crystal & space group & system & theory & remark & result \\
\hline
monoclinic Ba2V2O7 (barium divanadate) & C2/m & CB electrons & HSE06 + SOC & - & Seebeck coefficient at 900 K and a carrier concentration of 1e+18 cm⁻³ -809 μV/K; Seebeck coefficient at 900 K and a carrier concentration of 1e+19 cm⁻³ -611 μV/K; Seebeck coefficient at 900 K and a carrier concentration of 1e+20 cm⁻³ -412 μV/K; Seebeck coefficient at 900 K and a carrier concentration of 1e+21 cm⁻³ -214 μV/K \\
tetragonal AgAuGa2Te4 & I-4 & CB electrons & r2SCAN + SOC & The undoped crystal's own electrons and holes change the coefficient by 10 μV/K or more up to 10¹⁸ per cm³ at 600 K and up to 10¹⁸ at 900 K, and the second set's often at heavier doping and lower temperature too. Those values hang on the gap, and on giving electrons and holes the same relaxation time. r2SCAN usually makes a gap too narrow. HSE06 gives these bands a gap of 0.58 eV & Seebeck coefficient at 900 K and a carrier concentration of 1e+18 cm⁻³ -108 μV/K; Seebeck coefficient at 900 K and a carrier concentration of 1e+19 cm⁻³ -127 μV/K \\
orthorhombic SrO2 (strontium dioxide) & Pnma & hole-type charge carriers & HSE06 + SOC & - & Seebeck coefficient at 900 K and a carrier concentration of 1e+18 cm⁻³ 850 μV/K; Seebeck coefficient at 900 K and a carrier concentration of 1e+20 cm⁻³ 454 μV/K; Seebeck coefficient at 900 K and a carrier concentration of 1e+21 cm⁻³ 261 μV/K \\
Ta3AlC2 & P63/mmc & electrons & r2SCAN + SOC & The undoped crystal's own electrons and holes change the coefficient by 10 μV/K or more up to 10²⁰ per cm³ at 300 K, up to 10²¹ at 600 K and up to 10²¹ at 900 K, and the second set's often at heavier doping and lower temperature too. Those values hang on the overlap, and on giving electrons and holes the same relaxation time. r2SCAN can close a real gap. HSE06 gives these bands no gap & Seebeck coefficient at 900 K and a carrier concentration of 1e+18 cm⁻³ -14 μV/K; Seebeck coefficient at 900 K and a carrier concentration of 1e+19 cm⁻³ -15 μV/K; Seebeck coefficient at 900 K and a carrier concentration of 1e+20 cm⁻³ -25 μV/K; Seebeck coefficient at 900 K and a carrier concentration of 1e+21 cm⁻³ -72 μV/K \\
trigonal Cu2GaAlO4 & P-3m1 & CB electrons & HSE06 + SOC & - & Seebeck coefficient at 900 K and a carrier concentration of 1e+18 cm⁻³ -561 μV/K; Seebeck coefficient at 900 K and a carrier concentration of 1e+19 cm⁻³ -364 μV/K; Seebeck coefficient at 900 K and a carrier concentration of 1e+20 cm⁻³ -177 μV/K \\
orthorhombic La2AgGaS5 & Cmc21 & CB electrons & r2SCAN + SOC & - & Seebeck coefficient at 900 K and a carrier concentration of 1e+18 cm⁻³ -638 μV/K; Seebeck coefficient at 900 K and a carrier concentration of 1e+19 cm⁻³ -440 μV/K; Seebeck coefficient at 900 K and a carrier concentration of 1e+20 cm⁻³ -243 μV/K; Seebeck coefficient at 900 K and a carrier concentration of 1e+21 cm⁻³ -75 μV/K \\
orthorhombic Ca2SnTe3 & Immm & CB electrons & HSE06 + SOC & - & Seebeck coefficient at 900 K and a carrier concentration of 1e+18 cm⁻³ -642 μV/K; Seebeck coefficient at 900 K and a carrier concentration of 1e+19 cm⁻³ -444 μV/K; Seebeck coefficient at 900 K and a carrier concentration of 1e+20 cm⁻³ -249 μV/K; Seebeck coefficient at 900 K and a carrier concentration of 1e+21 cm⁻³ -61 μV/K \\
tetragonal La3WN5 & I4/mcm & CB electrons & r2SCAN + SOC & The undoped crystal's own electrons and holes change the coefficient by 10 μV/K or more up to 10¹⁹ per cm³ at 900 K, and the second set's often at heavier doping and lower temperature too. Those values hang on the gap, and on giving electrons and holes the same relaxation time. r2SCAN usually makes a gap too narrow. HSE06 gives these bands a gap of 1.57 eV & Seebeck coefficient at 900 K and a carrier concentration of 1e+18 cm⁻³ -180 μV/K; Seebeck coefficient at 900 K and a carrier concentration of 1e+19 cm⁻³ -547 μV/K; Seebeck coefficient at 900 K and a carrier concentration of 1e+20 cm⁻³ -368 μV/K; Seebeck coefficient at 900 K and a carrier concentration of 1e+21 cm⁻³ -169 μV/K \\
orthorhombic Bi2OSe2 & Cmc21 & hole-type charge carriers & r2SCAN + SOC & The undoped crystal's own electrons and holes change the coefficient by 10 μV/K or more up to 10¹⁸ per cm³ at 600 K and up to 10¹⁹ at 900 K, and the second set's often at heavier doping and lower temperature too. Those values, of which some even have their sign reversed, hang on the gap, and on giving electrons and holes the same relaxation time. r2SCAN usually makes a gap too narrow. HSE06 gives these bands a gap of 0.79 eV & Seebeck coefficient at 900 K and a carrier concentration of 1e+18 cm⁻³ -15 μV/K; Seebeck coefficient at 900 K and a carrier concentration of 1e+19 cm⁻³ 421 μV/K; Seebeck coefficient at 900 K and a carrier concentration of 1e+20 cm⁻³ 281 μV/K; Seebeck coefficient at 900 K and a carrier concentration of 1e+21 cm⁻³ 130 μV/K \\
orthorhombic Sr2CeO4 (distrontium cerium oxide) & Pbam & hole-type charge carriers & r2SCAN + SOC & - & Seebeck coefficient at 900 K and a carrier concentration of 1e+18 cm⁻³ 812 μV/K; Seebeck coefficient at 900 K and a carrier concentration of 1e+19 cm⁻³ 613 μV/K; Seebeck coefficient at 900 K and a carrier concentration of 1e+20 cm⁻³ 415 μV/K; Seebeck coefficient at 900 K and a carrier concentration of 1e+21 cm⁻³ 219 μV/K \\
trigonal Ag2Hf(PO4)2 & P-3 & CB electrons & r2SCAN + SOC & - & Seebeck coefficient at 900 K and a carrier concentration of 1e+18 cm⁻³ -572 μV/K; Seebeck coefficient at 900 K and a carrier concentration of 1e+19 cm⁻³ -375 μV/K; Seebeck coefficient at 900 K and a carrier concentration of 1e+20 cm⁻³ -188 μV/K; Seebeck coefficient at 900 K and a carrier concentration of 1e+21 cm⁻³ -53 μV/K \\